Computed values

At the PET-OMat-S (machine-learned potential) level, InGa$_{2}$Sb$_{3}$ (#186) shows a cell volume V (12 atoms) of 386.9 Å³.
At the optB88-vdW level, GeS (#216) shows a cell volume V of 230.3 Å³ and a number of atoms in the cell of 8.
According to r²SCAN, Zr$_{2}$Pb (#139) has a cell volume V (12 atoms) of 282.7 Å³.
According to MEAM (force field), Pd7Ni5 (C2/m) has a cell volume V (Z = 2) of 321.2 Å³.
According to r2SCAN+U, MnGaO$_{3}$ (#9) has a cell volume V (Z = 4) of 200.6 Å³.
According to GGA-PBEsol, L10 CoPt has a cell volume V (2 atoms) of 25.82 Å³.
At the rev-vdW-DF2 level, Ca$_{3}$La$_{3}$Bi$_{2}$Te$_{4}$ (#164) shows a cell volume V of 402.8 Å³ and a number of atoms in the cell of 12.
At the LDA level, IrCo2CuAl4 (R-3m) shows a cell volume V (hexagonal axes) of 286.0 Å³ and a number of formula units Z of 3.
At the r2SCAN0 level, LuHf$_{7}$O$_{16}$ (#225) shows a cell volume V (Z = 4) of 1040 Å³ and a volume per atom of 10.83 Å³.
At the GGA-PBEsol level, BaPdSn (#198) shows a cell volume V (Z = 4) of 354.6 Å³.
At the rVV10 level, 1T-TiSe2 (P-3m1) shows a cell volume V (3 atoms) of 67.33 Å³.
At the GGA-PBEsol level, Hf$_{3}$Ge$_{2}$ (#127) shows a cell volume V of 183.2 Å³, a number of atoms in the cell of 10 and a volume per atom of 18.32 Å³.
At the HSE06 level, Ga$_{2}$SbP (#122) shows a cell volume V of 387.9 Å³, a number of formula units Z of 4 and a volume per atom of 24.24 Å³.
At the r²SCAN level, Na$_{4}$AlGa$_{3}$P$_{4}$H$_{4}$ (#8) shows a cell volume V (32 atoms) of 546.4 Å³.
At the GGA-PBEsol level, MgZn$_{2}$ (#15) shows a cell volume V of 193.4 Å³ and a number of formula units Z of 4.
At the r²SCAN level, CaZn(SeCN)$_{4}$ (#2) shows a cell volume V (14 atoms) of 300.0 Å³ and a volume per atom of 21.43 Å³.
At the GGA-PBE level, ScAl$_{3}$O$_{6}$ (#8) shows a cell volume V (Z = 2) of 198.6 Å³.
At the rev-vdW-DF2 level, W2Ta2SSe7 (P3m1) shows a cell volume V of 252.1 Å³, a number of formula units Z of 1 and a volume per atom of 21.01 Å³.
At the HSE06 level, K$_{2}$TaNbO$_{6}$ (#160) shows a cell volume V (hexagonal axes) of 384.3 Å³, a number of formula units Z of 3 and a volume per atom of 12.81 Å³.
At the r²SCAN level, Sc$_{4}$SeS$_{5}$ (#12) shows a cell volume V of 443.8 Å³ and a number of formula units Z of 2.
According to r²SCAN, Ca2Ni2Cu (Immm) has a cell volume V (Z = 2) of 182.2 Å³ and a volume per atom of 18.22 Å³.
According to PET-OMAD-S (machine-learned potential), MgCdZn$_{2}$Te$_{3}$Se (#8) has a cell volume V of 466.5 Å³, a number of formula units Z of 2 and a volume per atom of 29.16 Å³.
At the PET-OMAD-S (machine-learned potential) level, LaNbO$_{4}$ (#88) shows a cell volume V (Z = 4) of 341.6 Å³.
At the r²SCAN level, Ba$_{2}$Au$_{7}$In$_{12}$ (#174) shows a cell volume V (21 atoms) of 506.1 Å³ and a volume per atom of 24.10 Å³.
According to HSE06, ZrTiV$_{4}$ (#216) has a cell volume V of 368.3 Å³ and a number of formula units Z of 4.
According to PET-MAD-S 1.6 (machine-learned potential), ZrTa$_{2}$Pd$_{3}$Zn$_{6}$ (#44) has a cell volume V of 367.6 Å³ and a number of atoms in the cell of 24.
At the GGA-PBEsol level, PtGeSi (F-43m) shows a cell volume V (12 atoms) of 201.2 Å³.
According to GGA-PBEsol, CsPdO$_{6}$Br (#149) has a cell volume V (9 atoms) of 146.4 Å³ and a volume per atom of 16.26 Å³.
According to GGA-PBEsol, Sr$_{2}$Cu$_{2}$GeSi (#99) has a cell volume V (6 atoms) of 128.0 Å³.
According to r²SCAN, Sn2ZrHfO6 (R3m) has a cell volume V (hexagonal axes) of 435.9 Å³ and a number of formula units Z of 3.
According to GGA-PBEsol, Cs$_{2}$ZnSiTe$_{4}$ (#121) has a cell volume V (Z = 2) of 563.0 Å³.
According to MACE-MPA-0 (machine-learned potential), Al$_{5}$P$_{3}$As$_{2}$ (#5) has a cell volume V of 433.5 Å³ and a number of formula units Z of 2.